First-principles data

Within r²SCAN+rVV10 with HSE06 band edges, a P$_{\mathrm{S}}$ center in Sb$_{2}$AsS$_{2}$ (space group No. 12) (site 4i at 0.2 0 0.74, in the growth that favours it most) is found to have a charge-state +1 formation energy (E$_{F}$ at the VB maximum) of 1.17 eV, a charge-state 0 formation energy (E$_{F}$ at the VB maximum) of 0.66 eV and a charge-state -1 formation energy (E$_{F}$ at the VB maximum) of 0.66 eV.

An O$_{\mathrm{N}}$ center in InMg$_{2}$SbN$_{4}$ (space group No. 31) (site 2a at 0 0.68 0.63, in equilibrium with the phases into which the crystal would decompose) was studied in r²SCAN with HSE06 band edges, where its charge-state 0 formation energy (E$_{F}$ at the VB maximum) equals 1.73 eV and its charge-state -1 formation energy (E$_{F}$ at the VB maximum) equals 4.67 eV.

A V$_{\mathrm{Ba}}$ center in Au$_{2}$Sr$_{4}$BaO$_{8}$ (space group No. 139) (in the growth that favours it most) was studied in r²SCAN with HSE06 band edges (remark: further charges may be stable), where its charge-state -1 formation energy (E$_{F}$ at the VB maximum) equals 3.32 eV and its charge-state -2 formation energy (E$_{F}$ at the VB maximum) equals 4.13 eV.

Within r²SCAN with HSE06 band edges, a Si$_{\mathrm{Al}}$ center in ordered AgAlSe$_{1.5}$S$_{0.5}$ (space group No. 5) (in the growth that favours it most) is found to have a charge-state +1 formation energy (E$_{F}$ at the VB maximum) of -0.67 eV and a charge-state -1 formation energy (E$_{F}$ at the VB maximum) of 3.82 eV.